Simulation summary

Calculations on K2Li6Pd in R-3m with DFT-r2SCAN yield a conventional cell volume (hexagonal axes) of 795.7 Å³, a number of formula units Z of 3 and a volume per atom of 29.47 Å³.
Calculations on α-TeO2 in P41212 with DFT-r2SCAN yield a conventional cell volume of 180.8 Å³ and a number of atoms in the cell of 12.
With PBE+D3(BJ), we obtain for BiSb$_3$Se$_2$Te$_4$ in R3m, rhombohedral a conventional cell volume (hexagonal axes) of 903.8 Å³, a number of formula units Z of 3 and a volume per atom of 30.13 Å³.
Calculations on NaCa2Ta3O10 in P4/mmm with DFT-r2SCAN yield a conventional cell volume (16 atoms) of 225.9 Å³.